Calculated properties

DFT (r2SCAN) predicts that Mn6FePt (P4/mmm) has a magnitude of the Fe spin magnetic moment with spin-orbit coupling of 2.67 μ_B and a total spin moment (SOC included) of 9.83 μB per formula unit.